DFT results

At the AMSET without the carriers' screening of phonons (r2SCAN's bands fitted to HSE06's, with spin-orbit coupling) level, Ba3 Mo2 O9 [R-3c] shows an AMSET electron drift mobility at T = 900 K of 0.0 cm² V⁻¹ s⁻¹, an AMSET power factor at 900 K and optimal electron doping of 0.5 μW/(cm K²), a Seebeck coefficient calculated with AMSET at 900 K and an electron concentration of 10¹⁹ cm⁻³ of -595 μV K⁻¹, a peak n-type ZT at 900 K with an assumed lattice thermal conductivity of 0.04, an AMSET-calculated n-type mobility at 900 K along the axis with the second-highest mobility of 0.0 cm² V⁻¹ s⁻¹ and an intrinsic electron–polar-phonon scattering rate at 900 K of 1418.4 per ps.